(100) Zr4IrGa surface (#97), 6.6 Å film / r2SCAN / work function 3.4 eV
CrSn2 (Fddd), (001) surface, ending in Sn over Sn / r2SCAN / work function 4.4 eV
VAu3 (P4/nmm), (100) surface, 6.2 Å film / r²SCAN+SOC / work function 4.7 eV
(110) Cr3Si-type Mo3Pt surface, top layer Mo, then Mo and Mo / r2SCAN / work function 3.8 eV
(100) Hf5N2 surface (#15), top layer Hf, then N / r2SCAN / work function 3.1 eV
Ni5Cu (P4/mmm), (101) surface, 4.8 Å film / PBEsol / work function 4.9 eV
(100) KRh2As2 surface (#139), 7.9 Å film / r²SCAN+SOC / work function 4.2 eV
Ba2SrAg (Pnma), (100) surface, 4.2 Å film / HSE06 / work function 2.3 eV
(101) BaCoRhGe2 surface (#119), top layer Ge, then Co / r2SCAN / work function 4.2 eV
(112) TaNiSi surface (#62), no spin / r²SCAN+rVV10 / work function 4.7 eV
TaNbCo (Fmmm), (110) surface, 4.3 Å film / r²SCAN+rVV10 / work function 4.2 eV
CeCu2Si2, slab cut parallel to the (100) plane, about 8 Å thick, with Y for the outermost Ce / HSE06 / work function 4.3 eV
(011) CaV4O10 surface (#39), top layer 3 O, then 2 O / r2SCAN / work function 4.8 eV
(010) Pd5Au4Ag2 surface (#2), 9.6 Å film / HSEsol / work function 5.1 eV
CaIrO3 (Pnma), (100) surface, ending in 2 O over Ca / r2SCAN / work function 5.0 eV
Ti3WRu2 (P4/mmm), (110) surface, 4.3 Å film / r²SCAN+SOC / work function 4.1 eV
AlMo4S8 (F-43m), (111) surface, ending in Mo over 3 S / r2SCAN / work function 3.4 eV
(0001) Y5Ge3O surface (#193), top layer Y3Ge3, then Y2O / r2SCAN / work function 4.0 eV
Sc2Ge3 (Immm), (101) surface, ending in half a plane of Ge over Sc / r2SCAN / work function 4.0 eV
(001) Yb8Si11 surface (#44), top layer Yb, then Yb and 2 Si / r2SCAN / work function 2.4 eV
(023) Ti4NiC2 surface (#63), no spin / r2SCAN / work function 3.9 eV
(112) V6Mo5Ir surface (#71) / r2SCAN / work function 4.1 eV
(101) SrN2 surface (#139), top layer N, then N / r2SCAN / work function 3.7 eV
(100) Cr4As3 surface (#8), top layer As, then Cr / r2SCAN / work function 4.9 eV